Formula & Space group & System & Method & Remark & Result \\
\hline
Cl2 Rb1 & I4/mmm & -1.5% biaxial strain parallel to (110) & r²SCAN+D3(BJ) & - & direction-averaged hole mass m_h (harmonic mean) 1.085 m₀; strain energy E_s 1.534 meV atom⁻¹; average in-plane normal stress (+ tensile, − compressive) -0.512 GPa \\
Mg3HgS4 & Cmmm & - & r²SCAN & doubtful & direction-averaged hole mass m_h (harmonic mean) 0.488 m₀ \\
Br2 Cl6 Nb1 Ta1 & C2 & - & DFT-LDA & doubtful & direction-averaged hole mass m_h (harmonic mean) 6.768 m₀ \\
Cl1 O2 Sb1 Sr1 & Cmcm & - & r²SCAN & - & direction-averaged hole mass m_h (harmonic mean) 2.554 m₀ \\
Ge1 Mg4 O8 Si1 & F4̄3m & - & GGA-PBEsol & - & direction-averaged hole mass m_h (harmonic mean) 2.129 m₀; G_VRH 107.6 GPa; VRH-averaged elastic modulus E 267.6 GPa; Γ-point frequency of the computational cell's topmost phonon branch 778.6 1/cm; ΔH_mix relative to Mg₂SiO₄ (Fd3̄m) and Mg₂GeO₄ (Fd3̄m) 4.437 meV atom⁻¹; Voigt-Reuss-Hill Poisson ratio ν_VRH 0.243 \\
Cu2 S3 Si1 Te1 Zn1 & Cm & - & TASK & doubtful & direction-averaged hole mass m_h (harmonic mean) 0.832 m₀ \\
Cl4 K2 Pd1 & P4/mmm & - & LAK & doubtful & direction-averaged hole mass m_h (harmonic mean) 2.525 m₀ \\
Ga3 In1 P3 Sb1 & Amm2 & - & mTASK & - & direction-averaged hole mass m_h (harmonic mean) 0.178 m₀ \\
SrLiCuO2 & Imma & 1 + 1 superlattice & optB88-vdW & - & direction-averaged hole mass m_h (harmonic mean) 0.870 m₀ \\
Ag3 Au3 Nb1 S8 Ta1 & C222 & - & r²SCAN-L & - & direction-averaged hole mass m_h (harmonic mean) 0.682 m₀; ΔH_mix relative to Ag₆TaNbS₈ (P4̄m2) and Au₆TaNbS₈ (P4̄m2) 2.172 meV atom⁻¹ \\
Ag4 Te4 Ti1 & I4̄2m & - & TASK & - & direction-averaged hole mass m_h (harmonic mean) 0.737 m₀ \\
Gd1 K1 S1 Se1 & R3m & - & GGA-PBEsol & - & direction-averaged hole mass m_h (harmonic mean) 0.433 m₀; largest local magnetic moment (spin contribution) 6.776 μ_B \\
Na6 O2 S1 & P3̄1m & - & GGA-PBEsol & doubtful & direction-averaged hole mass m_h (harmonic mean) 5.263 m₀ \\
Cd1 In2 N4 Si1 & I4̄2m & - & r²SCAN & - & direction-averaged hole mass m_h (harmonic mean) 0.967 m₀ \\
Al2 N4 Sn1 Zn1 & I4̄2m & - & GGA-PBEsol & - & direction-averaged hole mass m_h (harmonic mean) 0.429 m₀; G_VRH 88.47 GPa; VRH-averaged elastic modulus E 227.0 GPa; second-order elastic constant C11 239.0 GPa; second-order elastic constant C12 141.4 GPa \\
Cl6 Li1 Ru1 & R3̄ & - & r²SCAN & not the ground state; doubtful & direction-averaged hole mass m_h (harmonic mean) 2.233 m₀ \\
Co1 Cs2 F1 S1 Se1 & Cm & ε_[112̄0] = +1%, uniaxial & r²SCAN & doubtful & direction-averaged hole mass m_h (harmonic mean) 2.380 m₀ \\
In3GaSe2S2 & R3m & - & r²SCAN+D3(BJ)-ATM & - & direction-averaged hole mass m_h (harmonic mean) 0.332 m₀ \\
Al5 As4 P1 & I4̄ & - & GGA-PBEsol & - & direction-averaged hole mass m_h (harmonic mean) 0.258 m₀; G_VRH 40.71 GPa; VRH-averaged elastic modulus E 103.4 GPa; second-order elastic constant C11 120.9 GPa; second-order elastic constant C12 47.53 GPa \\
Al2 Cu3 O6 Y1 & C2/m & - & GGA-PBEsol & doubtful & direction-averaged hole mass m_h (harmonic mean) 2.681 m₀ \\
Cl2 I1 Na1 & C2/c & - & r²SCAN & doubtful & direction-averaged hole mass m_h (harmonic mean) 1.688 m₀ \\
Al1 N1 & F4̄3m & - & GGA-PBEsol & doubtful & direction-averaged hole mass m_h (harmonic mean) 0.654 m₀ \\
Ba1 Pd1 S2 & Cmcm & -2% biaxial strain parallel to (001) & DFT-LDA & doubtful & direction-averaged hole mass m_h (harmonic mean) 1.333 m₀ \\
CH₇F₅N₆O₂S & P1̄ & P = 1 GPa & r²SCAN+D3(BJ) & doubtful & direction-averaged hole mass m_h (harmonic mean) 8.617 m₀ \\